1. monoclinic FeCrB8 (space group P2_1/c): DFT-PBE net spin moment 0.00 Bohr magnetons per atom
2. orthorhombic Ta2MgS4 (space group Pnnm): hybrid DFT (HSE06) calculated lowest direct bandgap 1.38 eV
3. monoclinic BiGeF5 (space group P2_1): DFT-PBE volume per atom 19.5 Å3/atom
4. cubic LaAlO3 (space group Pm-3m), +1.5% uniaxial strain along [110]: r2SCAN+D3(BJ) electron band mass 0.54 m0
5. tetragonal Sn2MoNb4Hf (space group P-4m2): isotropic Eliashberg theory in PBEsol Tc (isotropic Migdal–Eliashberg) 20.9 K
6. rhombohedral MnSe (space group R-3m), (0001) biaxial strain, ε = +1%: DFT-PBE calculated VBM–CBM gap 0.68 eV [measured: unstrained MnSe (NaCl type, Fm-3m): band gap = 2.5 eV]
7. tapiolite Ta2FeO6, (100) surface plane, 4.8-Å-thick slab: AM05 largest single-site spin moment (m_max) 3.529 Bohr magnetons
8. triclinic Ga2CaGe2O8 (space group P-1): DD-r2SCANH with spin-orbit coupling calculated VBM–CBM gap 6.12 eV